Calculated properties

Sc5Pd4Cu (P4/mmm) by r2SCAN meta-GGA → elastic stiffness C11 160 GPa, elastic stiffness C12 92.7 GPa, elastic stiffness C13 95.3 GPa, elastic stiffness C33 156 GPa, elastic stiffness C44 45.0 GPa, elastic stiffness C66 47.1 GPa
Ag8TiS6 (Pna2_1) by r2SCAN meta-GGA → elastic stiffness C44 12.4 GPa, elastic stiffness C55 11.2 GPa, elastic stiffness C66 8.2 GPa
HgMoO4 (C2/c) by r2SCAN meta-GGA → elastic stiffness C44 23.7 GPa, elastic stiffness C55 31.4 GPa, elastic stiffness C66 45.4 GPa, elastic stiffness C15 -17.8 GPa, elastic stiffness C25 -8.8 GPa, elastic stiffness C35 -9.0 GPa
Li2ZnGeS4 (Pna2_1) by r2SCAN meta-GGA → elastic stiffness C44 22.1 GPa, elastic stiffness C55 18.0 GPa, elastic stiffness C66 24.3 GPa